ferric metaphosphate (Cc) by r2SCAN+U => single-crystal elastic constant C11 137 GPa, single-crystal elastic constant C12 35.2 GPa, single-crystal elastic constant C13 18.3 GPa, single-crystal elastic constant C22 118 GPa, single-crystal elastic constant C23 31.1 GPa, single-crystal elastic constant C33 98.5 GPa
Ni3MnMg2 (P63/mmc) by r2SCAN => single-crystal elastic constant C11 216 GPa, single-crystal elastic constant C12 73.1 GPa, single-crystal elastic constant C13 65.0 GPa, single-crystal elastic constant C33 223 GPa, single-crystal elastic constant C44 47.8 GPa
(C6H8N4)Cl2 (C2/m) by r2SCAN+rVV10 => single-crystal elastic constant C44 8.2 GPa, single-crystal elastic constant C55 15.5 GPa, single-crystal elastic constant C66 12.6 GPa, single-crystal elastic constant C15 -11.6 GPa, single-crystal elastic constant C25 -7.9 GPa, single-crystal elastic constant C35 -7.2 GPa
RuFeNb2As2 (Pm) by r2SCAN => single-crystal elastic constant C44 86.8 GPa, single-crystal elastic constant C55 85.6 GPa, single-crystal elastic constant C66 86.0 GPa, single-crystal elastic constant C15 -4.9 GPa, single-crystal elastic constant C25 6.5 GPa, single-crystal elastic constant C35 1.2 GPa
KSbP2Se6 (P21) by r2SCAN+rVV10 => single-crystal elastic constant C11 34.6 GPa, single-crystal elastic constant C12 13.8 GPa, single-crystal elastic constant C13 13.3 GPa, single-crystal elastic constant C22 21.7 GPa, single-crystal elastic constant C23 15.6 GPa, single-crystal elastic constant C33 28.7 GPa
AgRhBa2 (P21/m) by r2SCAN => single-crystal elastic constant C11 39.9 GPa, single-crystal elastic constant C12 23.9 GPa, single-crystal elastic constant C13 18.5 GPa, single-crystal elastic constant C22 43.9 GPa, single-crystal elastic constant C23 23.0 GPa, single-crystal elastic constant C33 50.3 GPa
Al3AgBa2 (Cm) by r2SCAN => single-crystal elastic constant C44 6.2 GPa, single-crystal elastic constant C55 19.8 GPa, single-crystal elastic constant C66 27.6 GPa, single-crystal elastic constant C15 -9.1 GPa, single-crystal elastic constant C25 6.6 GPa, single-crystal elastic constant C35 0.7 GPa
Pb2V5O12 (P2/c) by r2SCAN+U => single-crystal elastic constant C44 40.2 GPa, single-crystal elastic constant C55 52.1 GPa, single-crystal elastic constant C66 39.6 GPa, single-crystal elastic constant C15 -23.4 GPa, single-crystal elastic constant C25 1.5 GPa, single-crystal elastic constant C35 28.9 GPa
Ga3ZnTi2 (Cmmm) by r2SCAN => single-crystal elastic constant C44 95.0 GPa, single-crystal elastic constant C55 97.5 GPa, single-crystal elastic constant C66 70.6 GPa
Al15Er4Gd (R-3m) by r2SCAN => single-crystal elastic constant C11 151 GPa, single-crystal elastic constant C12 34.1 GPa, single-crystal elastic constant C13 48.7 GPa, single-crystal elastic constant C33 176 GPa, single-crystal elastic constant C44 78.0 GPa, single-crystal elastic constant C14 -1.1 GPa
Sn6Sb2AsTe3 (C2/m) by r2SCAN+rVV10 => single-crystal elastic constant C46 12.4 GPa
CuMn2(PO4)2 (P-1) by r2SCAN+U => single-crystal elastic constant C44 37.1 GPa, single-crystal elastic constant C55 33.3 GPa, single-crystal elastic constant C66 48.3 GPa, single-crystal elastic constant C14 -20.4 GPa, single-crystal elastic constant C15 25.4 GPa, single-crystal elastic constant C16 -10.4 GPa
RhY2Si3 (Fmmm) by r2SCAN => single-crystal elastic constant C11 159 GPa, single-crystal elastic constant C12 43.7 GPa, single-crystal elastic constant C13 50.7 GPa, single-crystal elastic constant C22 273 GPa, single-crystal elastic constant C23 89.9 GPa, single-crystal elastic constant C33 263 GPa
Ba6P2N (P21/c) by r2SCAN+rVV10 => single-crystal elastic constant C44 19.7 GPa, single-crystal elastic constant C55 15.9 GPa, single-crystal elastic constant C66 15.9 GPa, single-crystal elastic constant C15 0.1 GPa, single-crystal elastic constant C25 -1.1 GPa, single-crystal elastic constant C35 4.8 GPa
AlCrSbO6 (P42nm) by r2SCAN+U and HSE06 => single-crystal elastic constant C11 322 GPa, single-crystal elastic constant C12 196 GPa, single-crystal elastic constant C13 156 GPa, single-crystal elastic constant C33 484 GPa, single-crystal elastic constant C44 85.6 GPa, single-crystal elastic constant C66 235 GPa
BiCu4P10 (R3m) by r2SCAN => single-crystal elastic constant C11 151 GPa, single-crystal elastic constant C12 52.0 GPa, single-crystal elastic constant C13 45.0 GPa, single-crystal elastic constant C33 198 GPa, single-crystal elastic constant C44 54.8 GPa, single-crystal elastic constant C14 18.4 GPa
Rh6MoSc (P4/mmm) by r2SCAN => single-crystal elastic constant C11 444 GPa, single-crystal elastic constant C12 101 GPa, single-crystal elastic constant C13 180 GPa, single-crystal elastic constant C33 399 GPa, single-crystal elastic constant C44 184 GPa, single-crystal elastic constant C66 101 GPa
SrBiO5N (Cm) by r2SCAN => single-crystal elastic constant C46 0.8 GPa
Ni2CoV (Amm2) by r2SCAN => single-crystal elastic constant C44 120 GPa, single-crystal elastic constant C55 82.3 GPa, single-crystal elastic constant C66 87.1 GPa
C18H24O2 (P-1) by r2SCAN+rVV10 => single-crystal elastic constant C24 0.2 GPa, single-crystal elastic constant C25 -0.8 GPa, single-crystal elastic constant C26 2.6 GPa, single-crystal elastic constant C34 -0.4 GPa, single-crystal elastic constant C35 4.6 GPa, single-crystal elastic constant C36 0.7 GPa
Ga6IrRhBa2 (C2/m) by r2SCAN => single-crystal elastic constant C46 -23.9 GPa
GaLa5Se8 (I-4) by r2SCAN+rVV10 => single-crystal elastic constant C11 117 GPa, single-crystal elastic constant C12 31.3 GPa, single-crystal elastic constant C13 36.6 GPa, single-crystal elastic constant C33 123 GPa, single-crystal elastic constant C44 24.8 GPa, single-crystal elastic constant C66 22.9 GPa
Sn3AlPt12 (P4/mmm) by r2SCAN => single-crystal elastic constant C11 310 GPa, single-crystal elastic constant C12 188 GPa, single-crystal elastic constant C13 186 GPa, single-crystal elastic constant C33 307 GPa, single-crystal elastic constant C44 82.9 GPa, single-crystal elastic constant C66 86.9 GPa
CrAgF6 (P-1) by r2SCAN+U+rVV10 => single-crystal elastic constant C24 7.4 GPa, single-crystal elastic constant C25 -13.6 GPa, single-crystal elastic constant C26 -1.7 GPa, single-crystal elastic constant C34 -12.3 GPa, single-crystal elastic constant C35 7.6 GPa, single-crystal elastic constant C36 -2.3 GPa